Simulation summary

Formula & Symmetry & System & Method & Remark & Result \\
\hline
InSn16(BF4)7F28 & Cm & - & HSE06 & - & calculated VBM–CBM gap 4.67 eV \\
Nb-In compound Nb3In & Cmcm & - & r2SCAN & - & ρ × λ (worst axis) 23.4 ×10⁻¹⁶ Ω m² \\
ScZr2Ga & P4/mmm & - & r2SCAN & - & plasma frequency ωp 3.28 eV; square root of the mean-square Fermi velocity 2.95 ×10⁵ m/s; ρ0λ product 15.3 ×10⁻¹⁶ Ω m²; minimum plasma energy ħω_p 3.21 eV; ħω_p (max) 3.31 eV; ρ × λ (best axis) 14.6 ×10⁻¹⁶ Ω m² \\
Cs2KSrPb2Po(CO3)2F3 & P3m1 & - & r2SCAN & - & calculated density 5.25 g/cm³; energy relative to competing phases 35 meV atom⁻¹; E_coh per atom 4.67 eV per atom \\
Mn-Pt-Sn compound MnPt2Sn4 & R-3m & - & r2SCAN with spin–orbit coupling & - & μ_orb of Pt (spins ∥ c) 0.009 μB; orbital moment per Pt atom (M ∥ a) 0.013 μB \\
Au-In-Sn compound Au2In3Sn & R3m & - & r2SCAN & - & bare conduction-electron plasma energy Ep 6.66 eV; lowest plasmon energy 11.88 eV; localized surface plasmon resonance quality factor −ε1/ε2 at 633 nm 0.50; solar energy absorption of an opaque layer 26 %; luminous transmittance T_lum for a 10 nm thin film 12 %; width of the hyperbolic region 0.00 eV \\
molybdenum manganese aluminum carbide Mo4Mn2Al3C3 & C2/c & - & r2SCAN & - & EFG tensor eigenvalue Vzz for Mn 1.57 ×10²¹ V/m²; manganese electric field gradient (EFG) asymmetry parameter 0.14; Mn quadrupolar coupling constant CQ (absolute value) 12.5 MHz; highest nuclear quadrupole resonance frequency of manganese 3.74 MHz \\
GeV2O6 & P-1 & - & r2SCAN+U & - & electron band mass 1.40 mₑ \\
lithium niobium molybdenum sulfide LiNbMoS4 & P2/m & - & HSE06+D3 & - & ΔHf -1.29 eV per atom \\
silver aluminum phosphide Ag3AlP2 & P2 & - & r2SCAN+rVV10 & - & ΔHf -0.16 eV per atom \\
BaPt2O6 & P-31m & - & r2SCAN & metallic, and in good metals electrons carry most of the heat & Pugh's ratio B/G 2.85; P-wave velocity VP 4.34 km/s; vt 2.12 km/s; mean sound speed 2.39 km/s; Debye characteristic temperature 286 K; amorphous limit of the lattice thermal conductivity 0.77 W/(m·K) \\
Cd2(SO4)(OH)2 & C2/c & native O interstitial & r2SCAN with HSE06 band edges & - & luminescence band width at 300 K for capture of a hole by the defect with charge -2 0.61 eV \\
cesium iron vanadium fluoride CsFeVF6 & Imma & - & r2SCAN+U & - & ΔHf -3.02 eV per atom \\
TiNi2Au & P4/mmm & - & r2SCAN & - & ΔHf -0.26 eV per atom \\
La6Sb3Se2S & C2/m & +1.5% [010] uniaxial strain & CHGNet 0.3.0 (machine-learned potential) & without LO-TO splitting & highest optical phonon frequency at Γ 166 cm-1 \\
La2Zn2SbAsO2 & P4mm & - & r2SCAN shifted to the HSE06 gap & - & calculated excess of the optical onset over the energy gap 1.34 eV; optical absorption edge at 10 μm⁻¹ (direct transitions only) 2.66 eV; direct absorption coefficient at 589 nm 0.33 per μm; theoretical maximum power conversion efficiency of a 0.5 μm thick solar cell from direct absorption 10.6 % \\